Computed values

[r2SCAN] NSc3Zn (Imma, No. 74): principal component of the electric field gradient at the zinc site = -0.97 ×10²¹ V/m², η_Q(Zn) = 0.80, magnitude of e²qQ/h at the Zn site = 2.85 MHz, maximum zinc nuclear quadrupole resonance (NQR) frequency = 0.779 MHz, principal component of the electric field gradient at the nitrogen site = -0.17 ×10²¹ V/m², η_Q(N) = 0.38